{"compound": "cubic Cs2NaAlCl6", "space_group": "Fm-3m, no. 225", "method": "HSE06+BSE", "binding energy of the lowest direct exciton [eV]": 0.862, "refractive index at 589 nm with excitons": 1.832}
{"compound": "AlB4N5", "space_group": "I-4m2", "system": "-1% biaxial strain in the (100) plane", "method": "HSE06+BSE", "binding energy of the lowest direct exciton [eV]": 0.378, "refractive index at 589 nm with excitons": 2.145}